Crystal  Space group  Functional  Energy by which the lowest direct gap exceeds the band gap with the DD-r2SCANH functional [eV]
rhombohedral MgNiF6  R-3  DD-r²SCANH  0.04
monoclinic Sr2F5  C2/m  DD-r²SCANH with spin-orbit coupling  0.00
monoclinic YGeO2(AsO4)  P2_1/m  DD-r²SCANH with spin-orbit coupling  0.00
orthorhombic lead aluminate  Ama2  DD-r²SCANH with spin-orbit coupling  0.00